{"formula": "ScMo3B4", "sg": "Amm2", "xc": "r2SCAN meta-GGA", "convex hull distance ΔE_hull [meV/atom]": 50, "atomization energy per atom [eV per atom]": 6.29, "Fermi-level density of states [per eV per atom]": 0.35, "unrenormalised electronic heat capacity coefficient [mJ/(mol K²)]": 6.64, "mass density [g/cm³]": 7.30}
{"formula": "ThMn2Ge2", "sg": "I4/mmm", "xc": "r2SCAN meta-GGA", "convex hull distance ΔE_hull [meV/atom]": 0.0, "atomization energy per atom [eV per atom]": 4.63, "Fermi-level density of states [per eV per atom]": 0.26, "unrenormalised electronic heat capacity coefficient [mJ/(mol K²)]": 3.10, "mass density [g/cm³]": 8.58, "formation energy with SOC [eV per atom]": -0.600}
{"formula": "MoRh6Ga", "sg": "P4/mmm", "xc": "r2SCAN meta-GGA", "convex hull distance ΔE_hull [meV/atom]": 6, "atomization energy per atom [eV per atom]": 5.46, "Fermi-level density of states [per eV per atom]": 0.68, "unrenormalised electronic heat capacity coefficient [mJ/(mol K²)]": 12.88, "mass density [g/cm³]": 11.68}
{"formula": "RbRaAs", "sg": "F-43m", "xc": "r2SCAN, quasi-harmonic to first order, at constant pressure, with the electrons' part, if any", "heat capacity at constant pressure at 300 K (r2SCAN) [J/(mol K)]": 75.3}
{"formula": "LT-Mg2NiH4", "xc": "r2SCAN meta-GGA", "vibrational entropy S_vib at T = 50 K [J/(mol K)]": 4.9, "vibrational entropy S_vib at T = 100 K [J/(mol K)]": 23.1, "vibrational entropy S_vib at T = 200 K [J/(mol K)]": 63.7, "vibrational entropy S_vib at T = 298 K [J/(mol K)]": 98.7, "vibrational entropy S_vib at T = 600 K [J/(mol K)]": 181.3, "vibrational entropy S_vib at T = 1000 K [J/(mol K)]": 256.2}
{"formula": "KMnBr3", "sg": "Pnma", "xc": "r2SCAN+U+rVV10", "isochoric heat capacity C_V at T = 50 K [J/(mol K)]": 62.0, "isochoric heat capacity C_V at T = 100 K [J/(mol K)]": 100.5, "isochoric heat capacity C_V at T = 200 K [J/(mol K)]": 117.5, "isochoric heat capacity C_V at T = 298 K [J/(mol K)]": 121.5, "isochoric heat capacity C_V at T = 600 K [J/(mol K)]": 124.0, "isochoric heat capacity C_V at T = 1000 K [J/(mol K)]": 124.5}
{"formula": "Ba3BiN", "sg": "P63/mmc", "xc": "r2SCAN+rVV10", "vibrational entropy S_vib at T = 50 K [J/(mol K)]": 52.5, "vibrational entropy S_vib at T = 100 K [J/(mol K)]": 111.0, "vibrational entropy S_vib at T = 200 K [J/(mol K)]": 184.5, "vibrational entropy S_vib at T = 298 K [J/(mol K)]": 231.0, "vibrational entropy S_vib at T = 600 K [J/(mol K)]": 316.5, "vibrational entropy S_vib at T = 1000 K [J/(mol K)]": 379.5}
{"formula": "Ta2NbS6", "sg": "C2/m", "xc": "r2SCAN+rVV10", "convex hull distance ΔE_hull [meV/atom]": 20, "atomization energy per atom [eV per atom]": 5.85, "Fermi-level density of states [per eV per atom]": 0.39, "unrenormalised electronic heat capacity coefficient [mJ/(mol K²)]": 8.19, "mass density [g/cm³]": 5.96, "formation energy with SOC [eV per atom]": -1.191}
{"formula": "Pt8Ni", "sg": "I4/mmm", "xc": "PBEsol+DMFT", "γ [mJ/(mol K²)]": 51.291}
{"formula": "GaP", "sg": "P42/mnm", "xc": "r2SCAN meta-GGA", "isochoric heat capacity C_V at T = 50 K [J/(mol K)]": 9.8, "isochoric heat capacity C_V at T = 100 K [J/(mol K)]": 22.4, "isochoric heat capacity C_V at T = 200 K [J/(mol K)]": 37.8, "isochoric heat capacity C_V at T = 298 K [J/(mol K)]": 43.6, "isochoric heat capacity C_V at T = 600 K [J/(mol K)]": 48.2, "isochoric heat capacity C_V at T = 1000 K [J/(mol K)]": 49.2, "experiment": "GaP (F-43m): heat capacity 43.2 J/(mol K) (300 K)"}
{"formula": "CaAl2SiN4", "sg": "I-42m", "xc": "r2SCAN, harmonic, at constant volume", "constant-volume heat capacity at 298 K (r2SCAN, harmonic approximation) [J/(mol K)]": 127.2}
{"formula": "ZrTi3Mn8", "sg": "P3m1", "case": "double counting: fixed, bands: pbesol, kelvin: 600", "xc": "PBEsol+DMFT at 600 K with a fixed double counting", "spectral weight on magnetic ions normalised to the total at the poorer edge of the DMFT energy gap, assigned 0 if there is no gap or a broad band sets it [%]": 0.00, "electronic heat capacity coefficient by DMFT [mJ/(mol K²)]": 56}